[r2SCAN+rVV10] Tl2AgTaS4 in P21/c: splitting of the top two valence bands = 0.00 eV
[DFT-r2SCAN] La2ScGa2 in C2/m, #12: elastic modulus c46 = -2.4 GPa
[DFT-PBEsol] VNi12Si3 in Im-3m, #229: ΔHf = -0.5 eV per atom
[r2SCAN+U] CaV2(PO4)3 in C2, #5: 1D u_rms(Ca) at 298 K = 0.104 Å, 1D u_rms(V) at 298 K = 0.068 Å, 1D u_rms(P) at 298 K = 0.065 Å, 1D u_rms(O) at 298 K = 0.102 Å
[r2SCAN+rVV10] In2SiSeS2 in P-1: 1D u_rms(In) at 0 K = 0.061 Å, 1D u_rms(Si) at 0 K = 0.053 Å, 1D u_rms(Se) at 0 K = 0.053 Å, 1D u_rms(S) at 0 K = 0.060 Å
[MACE-MPA-0 (machine-learned potential)] BaPt3 in R-3m, #166, -4.5% uniaxial strain along [11-20], other dimensions held: min. optical phonon freq. at Γ (imag. as negative) = 37.47 cm^-1
[optB88-vdW] A15 Nb3Si: electronic density of states near the Fermi level (within about 0.4 eV) = 1.105 states/eV per atom
[DFT-r2SCAN] Y3AuAl3 in C2/m, #12: NN Au–Al separation = 2.57 Å, dNN(Al–Al) = 2.61 Å, NN Y–Al separation = 3.09 Å
[HSE06 with spin–orbit coupling] Sb2TeS2 in R-3m, #166: undoped conductivity σ divided by scattering time τ at 600 K = 0.00056 ×10¹⁸ per Ω m s, undoped conductivity σ divided by scattering time τ at 900 K = 0.033 ×10¹⁸ per Ω m s
[DFT-PBEsol] Hg4S3Se in I4/mmm, #139, on the lattice of Cd4S3Se: min. optical phonon freq. at Γ (imag. as negative) = 42.98 cm^-1
[r2SCAN+rVV10] C16H18Cu4I4N6 in P-1: number of 3d electrons per copper atom in filled states = 9.8, copper 3d band centre (filled states only, valence band top at zero) = -1.23 eV, number of 2p electrons per carbon atom in filled states = 2.6, carbon 2p band centre (filled states only, valence band top at zero) = -6.44 eV, number of 2p electrons per nitrogen atom in filled states = 3.3, nitrogen 2p band centre (filled states only, valence band top at zero) = -5.82 eV
[r2SCAN+rVV10] As4Se2S3 in C2/c, #15: energy above hull (E_hull) = 93 meV per atom, cohesive energy per atom = 3.05 eV per atom, calculated density = 3.99 g/cm3